With DFT-LDA, we obtain for NaKTl2Br4 (Cmmm, No. 65) an energy of formation of -1.5 eV/atom.
With r2SCAN+rVV10, we obtain for V3B2(100) on top of Sb2Te(0001) a work of separation of 2.33 J/m², a shortest distance across of 2.24 Å and a contact potential of -0.75 eV.
With r²SCAN, we obtain for Ge2V3S6 (R-3, No. 148) a net moment of 0.0 μB/atom.
With r2SCAN+rVV10, we obtain for amorphous silicon aluminum calcium oxynitride (Si0.62Al0.27Ca0.11O0.933N0.548) (remark: a learned potential made the glass; this method failed its lab check; its conductivities tend to be low) a Allen-Feldman thermal conductivity (600 K) of 1.37 W/(m K).